Compound & Space group & System & Theory & Drude plasma energy ħω_p [eV] \\
\hline
MoAlB MAB phase & Cmcm & - & r2SCAN, from the optical spectrum & 3.13 \\
Y4Ni2Zn3 & P2/m & - & r2SCAN, from the optical spectrum & 3.56 \\
Ca2Pb & P6_3/mmc & wavelength: 300, thickness: 10 & r2SCAN, from the optical spectrum & 1.52 \\
Pd5In4Ga & P4/mmm & - & r2SCAN, from the optical spectrum & 7.24 \\